Computed values

compound & space group & case & functional & remark & result & expt. \\
\hline
SbAsSe3 & P21/c & temperature: 300 & Boltzmann equation in r²SCAN+rVV10 & - & isotropically averaged lattice contribution to the thermal conductivity at 300 K (vdW-corrected r2SCAN) 1.64 W m⁻¹ K⁻¹; minimum over directions of the lattice thermal conductivity κ_l at 300 K from r2SCAN Boltzmann transport 0.64 W m⁻¹ K⁻¹; max-to-min anisotropy ratio of the phonon thermal conductivity at 300 K from r²SCAN BTE calculations 4.20; mean relative phonon linewidth at 300 K (BTE, r2SCAN) 1.36 %; off-diagonal fraction κ_OD/κ_L at 300 K (BTE, r2SCAN) 4.86 % & - \\
zirconium(IV) sulfide & - & 2D form & MS2 & - & electron affinity χ 5.22 eV & - \\
Ba₂F₈Zn & C2/m & - & r²SCAN shifted to the HSE06 gap & - & calculated onset–gap separation (E_onset − E_gap) 0.00 eV; direct absorption edge (α = 10 μm⁻¹) 2.10 eV; maximum theoretical PV efficiency for a 0.5-micrometer-thick absorber (direct absorption only) 22.6 % & - \\
NiTe₄Ti₂ & C2/m & - & r2SCAN meta-GGA & - & magnetic moment at the Ni site -0.69 μB; magnetic moment at the Ti site 0.45 μB & - \\
Cr(110) on top of LaScO₃(100) & - & - & r²SCAN+rVV10 with HSE06 band edges & - & n-type Schottky barrier 1.46 eV & - \\
alpha-manganese(II) molybdate & C2/m & - & r²SCANh & - & E_f -2.16 eV atom⁻¹ & formation enthalpy = -284.8 kcal/mol (298 K, solution calorimetry) \\
As₂BaCdSr & Cmc2₁ & lattice parameters set to BaSrMgAs₂ values & r2SCAN meta-GGA & doubtful & static relative permittivity 16.6 & - \\
rock-salt tin monoarsenide & - & - & PET-OMAD-S (machine-learned potential) & - & Hill-averaged shear modulus G_H 29.37 GPa; Young's modulus E in the Hill approximation 77.20 GPa; elastic constant C11 134.7 GPa; elastic constant C12 36.55 GPa; elastic constant C44 20.56 GPa; Poisson's ratio (Voigt–Reuss–Hill average) 0.314 & - \\